SevenNet-0 (machine-learned potential) predicts that SnGeO4 (Cmmm) has a unit cell volume of 133.8 Å³ and a number of formula units Z of 2.
r²SCAN predicts that SrIn2SnO6 (R-3) has a unit cell volume (hexagonal axes) of 469.7 Å³, a number of atoms in the cell of 30 and a volume per atom of 15.66 Å³.
r²SCAN predicts that Nb6FeSn (Pm-3) has a unit cell volume of 141.4 Å³, a number of formula units Z of 1 and a volume per atom of 17.67 Å³.
r2SCAN+rVV10 gives Ba2GdNbO6 double perovskite (I4/m) a unit cell volume of 304.4 Å³ and a number of formula units Z of 2.
PET-MAD-S 1.6 (machine-learned potential) gives K2SCl4IBr (I4) a unit cell volume (18 atoms) of 525.7 Å³.
GGA-PBEsol gives Pb2CaWO6 (Fm-3m) a unit cell volume of 566.2 Å³, a number of formula units Z of 4 and a volume per atom of 14.15 Å³.
r²SCAN predicts that MnTiN2 (P4/mmm) has a unit cell volume (4 atoms) of 37.48 Å³.
r²SCAN gives BiHg2F5 (Pmc2_1) a unit cell volume of 299.0 Å³, a number of atoms in the cell of 16 and a volume per atom of 18.69 Å³.